{"compound": "rhombohedral Hf2Te3", "space_group": "R-3, no. 148", "system": "neutral point defect Va_Hf (8-fold site), 30-atom cell", "method": "HSE06", "DOS near E_F (about ±0.4 eV) [states/eV per atom]": 0.334}
{"compound": "rhombohedral NiNb7", "space_group": "R-3m, no. 166", "system": "on the lattice of Nb7Pt", "method": "HSE06", "DOS near E_F (about ±0.4 eV) [states/eV per atom]": 0.794}
{"compound": "orthorhombic SnGe3", "space_group": "Pmn2_1, no. 31", "method": "LAK", "DOS near E_F (about ±0.4 eV) [states/eV per atom]": 0.032}
{"compound": "epsilon-iron", "method": "r2SCAN", "DOS near E_F (about ±0.4 eV) [states/eV per atom]": 1.222, "maximum phonon frequency at Γ (simulation cell) [cm-1]": 345.6}
{"compound": "Nb4B2SnGe", "space_group": "P-6m2", "method": "PBEsol", "DOS near E_F (about ±0.4 eV) [states/eV per atom]": 0.455}
{"compound": "triclinic SnCu4Pt3", "space_group": "P-1, no. 2", "method": "PBEsol", "DOS near E_F (about ±0.4 eV) [states/eV per atom]": 0.351}
{"compound": "Ag2CuSbTe4", "space_group": "I-42m", "system": "Zn substituting for Cu, 1 in 5", "method": "HSE06", "DOS near E_F (about ±0.4 eV) [states/eV per atom]": 0.227}
{"compound": "tetragonal RhIr2Nb", "space_group": "P4/mmm, no. 123", "method": "mBEEF", "DOS near E_F (about ±0.4 eV) [states/eV per atom]": 0.429}